{"compound": "triclinic CaLaFeWO₆", "space_group": "No. 1", "method": "r²SCAN+U", "elastic modulus c45 [GPa]": 3.4, "elastic modulus c46 [GPa]": 1.5, "elastic modulus c56 [GPa]": 1.6}
{"compound": "orthorhombic MgAl₄S₇", "space_group": "No. 31", "method": "DFT (r2SCAN)", "elastic modulus c44 [GPa]": 10.5, "elastic modulus c55 [GPa]": 19.2, "elastic modulus c66 [GPa]": 19.5}
{"compound": "orthorhombic K₂FeO₄", "space_group": "No. 62", "method": "r²SCAN+U", "elastic modulus c44 [GPa]": 9.5, "elastic modulus c55 [GPa]": 18.9, "elastic modulus c66 [GPa]": 17.5}
{"compound": "monoclinic YTa₆C₃S₆", "space_group": "No. 12", "method": "DFT (r2SCAN)", "elastic modulus c11 [GPa]": 256, "elastic modulus c12 [GPa]": 68.4, "elastic modulus c13 [GPa]": 65.6, "elastic modulus c22 [GPa]": 255, "elastic modulus c23 [GPa]": 65.5, "elastic modulus c33 [GPa]": 190}
{"compound": "monoclinic YFeSi₂", "space_group": "No. 11", "method": "DFT (r2SCAN)", "elastic modulus c46 [GPa]": -2.7}
{"compound": "Lu2Ge2O7", "space_group": "P41212", "method": "DFT (r2SCAN)", "elastic modulus c11 [GPa]": 286, "elastic modulus c12 [GPa]": 93.4, "elastic modulus c13 [GPa]": 90.3, "elastic modulus c33 [GPa]": 296, "elastic modulus c44 [GPa]": 51.1, "elastic modulus c66 [GPa]": 60.6}
{"compound": "tetragonal LaRhAuGe₂", "space_group": "No. 129", "method": "DFT (r2SCAN)", "elastic modulus c11 [GPa]": 187, "elastic modulus c12 [GPa]": 67.2, "elastic modulus c13 [GPa]": 100, "elastic modulus c33 [GPa]": 189, "elastic modulus c44 [GPa]": 51.2, "elastic modulus c66 [GPa]": 18.1}
{"compound": "orthorhombic Mg₅TiIr₆", "space_group": "No. 71", "method": "DFT (r2SCAN)", "elastic modulus c11 [GPa]": 304, "elastic modulus c12 [GPa]": 125, "elastic modulus c13 [GPa]": 88.0, "elastic modulus c22 [GPa]": 256, "elastic modulus c23 [GPa]": 124, "elastic modulus c33 [GPa]": 305}
{"compound": "orthorhombic Ti₃Nb₃Ge₄", "space_group": "No. 38", "method": "DFT (r2SCAN)", "elastic modulus c11 [GPa]": 237, "elastic modulus c12 [GPa]": 101, "elastic modulus c13 [GPa]": 101, "elastic modulus c22 [GPa]": 308, "elastic modulus c23 [GPa]": 119, "elastic modulus c33 [GPa]": 314}
{"compound": "monoclinic C₄H₁₆Fe₃N₄Se₄", "space_group": "No. 15", "method": "r²SCAN+rVV10", "elastic modulus c46 [GPa]": -2.9}
{"compound": "orthorhombic HfTiAs₂Te₂", "space_group": "No. 44", "method": "DFT (r2SCAN)", "elastic modulus c44 [GPa]": 68.1, "elastic modulus c55 [GPa]": 92.4, "elastic modulus c66 [GPa]": 56.0}
{"compound": "monoclinic CrTi₂S₄", "space_group": "No. 12", "method": "DFT (r2SCAN)", "elastic modulus c11 [GPa]": 154, "elastic modulus c12 [GPa]": 44.0, "elastic modulus c13 [GPa]": 26.3, "elastic modulus c22 [GPa]": 172, "elastic modulus c23 [GPa]": 30.9, "elastic modulus c33 [GPa]": 163}
{"compound": "monoclinic Ca₂(O₂)F₂", "space_group": "No. 12", "method": "DFT (r2SCAN)", "elastic modulus c11 [GPa]": 144, "elastic modulus c12 [GPa]": 68.9, "elastic modulus c13 [GPa]": 69.4, "elastic modulus c22 [GPa]": 152, "elastic modulus c23 [GPa]": 69.4, "elastic modulus c33 [GPa]": 139}
{"compound": "X1-Lu₂SiO₅", "method": "DFT (r2SCAN)", "elastic modulus c11 [GPa]": 242, "elastic modulus c12 [GPa]": 127, "elastic modulus c13 [GPa]": 29.3, "elastic modulus c22 [GPa]": 300, "elastic modulus c23 [GPa]": 110, "elastic modulus c33 [GPa]": 208}
{"compound": "Sc4Pd3Pt2", "space_group": "C2/m", "method": "DFT (r2SCAN)", "elastic modulus c46 [GPa]": -6.1}
{"compound": "tetragonal Ti₁₀CuSb₅", "space_group": "No. 97", "method": "DFT (r2SCAN)", "elastic modulus c11 [GPa]": 240, "elastic modulus c12 [GPa]": 98.6, "elastic modulus c13 [GPa]": 69.4, "elastic modulus c33 [GPa]": 205, "elastic modulus c44 [GPa]": 57.6, "elastic modulus c66 [GPa]": 86.4}